Li$_{4}$CaCdO$_{4}$ [No. 164] by DFT (r2SCAN) -> conventional cell volume (10 atoms) 102.5 Å³, volume per atom 10.25 Å³